Computed values

Q: What does r²SCAN+rVV10 give for amorphous Sb₆TeSe₃ (remark: a learned potential made the glass)?
A: The mass density ρm is 5.79 g/cm^3.